DFT results

hexagonal Zr5Sb3P (P63/mcm); DFT (r2SCAN); plasma energy 2.95 eV; root mean square (RMS) electron velocity on the Fermi surface 3.22 ×10⁵ m/s; resistivity–mean free path product (ρλ) 19.7 ×10⁻¹⁶ Ω m²; smallest intraband plasma frequency 2.69 eV; largest principal plasma frequency 3.41 eV; ρ × λ (best axis) 14.6 ×10⁻¹⁶ Ω m²
Sc6SiP2Te3 (C2/m); DFT (r2SCAN); shortest Sc–P bond length 2.64 Å; shortest Sc–Si bond length 2.68 Å; shortest Sc–Te bond length 2.96 Å
Mg3B7O13F boracite; DFT (r2SCAN) (remark: without LO-TO splitting); highest Γ-point phonon frequency 1408 1/cm
trigonal Ba3MnSb2O9 (P-3m1), at T = 300 K; r²SCAN+U; median phonon mean free path for heat conduction 31 nm; median v_g (heat carriers) 3.0 km s⁻¹; κ-weighted median phonon relaxation time 8.3 ps
Ca4P2O(001) (I4/mmm)/RuSi(100) (P213) interface; r²SCAN+rVV10 with HSE06 band edges; VBO (Ca4P2O − RuSi) -0.974 eV; CBO (Ca4P2O − RuSi) 0.365 eV
tetragonal CuHg2GaS4 (I-4), gallium vacancy defect, growth conditions most conducive to defect formation; r²SCAN with HSE06 band edges; defect formation energy of the +1 charge state for E_F at the valence band edge 1.59 eV; defect formation energy of the -1 charge state for E_F at the valence band edge 2.61 eV; defect formation energy of the -3 charge state for E_F at the valence band edge 4.04 eV
Y2MnCrO6 (P21/c), at 600 K; r²SCAN+U; 50% quantile of the κ_L-weighted phonon frequency distribution 80 1/cm; 90% quantile of the κ_L-weighted phonon frequency distribution 287 1/cm
FeOF (P-6m2); r²SCAN+U; computed E_g (direct) 3.18 eV
monoclinic Pd3Au4Cu (C2/m), neutral gold vacancy defect (next to 4 Au, 3 Cu and 5 Pd), supercell size: 32 atoms; vdW-DF-cx (remark: doubtful: the average over energy may be far from the value at the Fermi level itself, and can even change the other way); density of states within about 0.4 eV of the Fermi energy 0.620 states/eV per atom
trigonal Ni14O13F2 (P-3m1); derived from the RPA on the spins' coupling (on r²SCAN+U's orbitals); RPA energy of the ferromagnetic state relative to the most stable antiparallel order 106 meV per magnetic atom
trigonal sodium hexachloromolybdate(III) (P-31c); r²SCAN+U+rVV10; ⟨μ_spin(Mo)⟩ including induced moments 3 Bohr magnetons
Ba2Pb (Pnma), holes; r²SCAN with spin–orbit coupling (remark: The undoped crystal's own electrons and holes change the coefficient by 10 μV/K or more up to 10¹⁸ per cm³ at 300 K, up to 10¹⁹ at 600 K and up to 10²⁰ at 900 K, and the second set's often at heavier doping and lower temperature too. Those values, of which some even have their sign reversed, hang on the gap, and on giving electrons and holes the same relaxation time. r2SCAN usually makes a gap too narrow); (PF/τ)_max (300 K) 4.1 ×10¹⁰ W/(m K² s); (PF/τ)_max (600 K) 11 ×10¹⁰ W/(m K² s); (PF/τ)_max (900 K) 13 ×10¹⁰ W/(m K² s)
orthorhombic CrAu5 (Cmmm), under uniaxial strain of -3.6% in the [010] direction; DFT-PBEsol; density of states within about 0.2 eV of the Fermi energy 0.426 states/eV per atom; spin polarization near the Fermi level 3.71 %; maximum local spin moment 3.357 Bohr magnetons; strain-induced change in total energy 3.144 meV per atom; longitudinal stress in uniaxial tension (+) or compression (−) -1.649 GPa
rhombohedral V6C3O (R3); PET-OMAD-S (machine-learned potential); wavenumber of the lowest-lying optical phonon at the Brillouin zone centre (negative if imaginary) 184.9 1/cm
ZrNi2Zn3 (P6/mmm); r²SCAN+rVV10; B_0 153 GPa
rhombohedral Y3NbAl8 (R3m); DFT (r2SCAN); single-crystal elastic constant C11 201 GPa; single-crystal elastic constant C12 44.7 GPa; single-crystal elastic constant C13 49.8 GPa; single-crystal elastic constant C33 189 GPa; single-crystal elastic constant C44 84.0 GPa; single-crystal elastic constant C14 6.8 GPa
rhombohedral Li2SeCl6 (R-3); r²SCAN+rVV10; Li-site V_zz 0.00 ×10²¹ V/m²; Se-site V_zz -0.22 ×10²¹ V/m²; asymmetry parameter η of the Se EFG tensor 0.00; Cl-site V_zz 20.6 ×10²¹ V/m²; asymmetry parameter η of the Cl EFG tensor 0.05; Cl NQCC (absolute value) 40.7 MHz
Rb3Tl3MgBr8 (R-3m); r²SCAN+rVV10; volume 38.9 Å³/atom
Ni2Cu (Immm); DFT (r2SCAN); mean Ni Bader volume 10.8 Å^3; mean Cu Bader volume 10.7 Å^3
Yb3Cu2O4Br2 (I4/mmm); r²SCAN+rVV10; electron occupation of the 2p subshell per oxygen atom 5.0; occupied O 2p band center relative to the Fermi level -5.35 eV; electron occupation of the 4p subshell per bromine atom 5.3; occupied Br 4p band center relative to the Fermi level -4.94 eV
orthorhombic V2Mo5Cr (Pbam); DFT (r2SCAN); V 3d partial density of states at the Fermi level per eV per V atom 0.40; Mo 4d partial density of states at the Fermi level per eV per Mo atom 0.32; Cr 3d partial density of states at the Fermi level per eV per Cr atom 0.50
tetragonal Hf2GaSb3 (P-4m2); DFT (r2SCAN); relative increase in electrical resistivity with temperature at 300 K 0.35 % per K; electrical resistivity at 77 K 5.4 uOhm cm; 300 K resistivity of a 8 nm line along the most conductive of the three axes 43 uOhm cm; current-weighted electron mean free path at 300 K 8.2 nm; Drude relaxation time at 300 K 9.8 fs; electronic contribution to the thermal conductivity at 300 K (Wiedemann–Franz law) 25 W/mK
orthorhombic FeNiPd7 (Fmm2); EAM (force field); B_0 190 GPa
Be0.375Zn0.625SiN2 (Pna21), chemically disordered alloy; DFT (r2SCAN); volume 9.6 Å³/atom